First-principles data

* post-perovskite Al2O3: r2SCAN+rVV10 M_tot per f.u. 0.00 μ_B
* WReTe4 [P-6m2]: rev-vdW-DF2 M_tot per f.u. 0.42 μ_B
* Mn3GeS4 [I4/mmm]: r2SCAN+rVV10 M_tot per f.u. 0.00 μ_B
* ThP2O7 [R-3m]: DFT-r2SCAN M_tot per f.u. 0.00 μ_B
* TcCo5Ga4 [P4/mmm]: DFT-r2SCAN M_tot per f.u. 4.55 μ_B
* perovskite KNiF3: DFT-HSE06 (remark: in its own antiferromagnetic order) M_tot per f.u. 0.00 μ_B
* La2Rh3Ir2B4 [Fmmm]: DFT-r2SCAN M_tot per f.u. 0.00 μ_B
* Ba3Nb4O12 [Im-3m]: r2SCAN+rVV10 M_tot per f.u. 0.00 μ_B
* Fe5TiO8 [R-3m]: DFT-PBE (remark: not the ground state; doubtful) M_tot per f.u. 22.00 μ_B
* CaCO3 [P21]: DFT-r2SCAN M_tot per f.u. 0.00 μ_B
* NaMoO3 [P21/c]: r2SCAN+U M_tot per f.u. 0.00 μ_B
* V2CAs [P63/mmc]: MS2 M_tot per f.u. 0.00 μ_B